First-principles data

monoclinic CsTl2GaF6 (#14) | HSE | magnetic moment per atom: 0.00 μB per atom
tetragonal TiSi3C4 (#115), -2% biaxial strain in the (001) plane | GGA-PBEsol | computed minimum direct band gap: 1.221 eV
(H3O)H2OF (P21/m) | r²SCAN+rVV10 | enthalpy of formation: -1.23 eV atom⁻¹
trigonal CuIr (#164) | SevenNet-0 (machine-learned potential) | lowest q = 0 optical phonon frequency ν_opt (minus sign if imaginary): 53.83 1/cm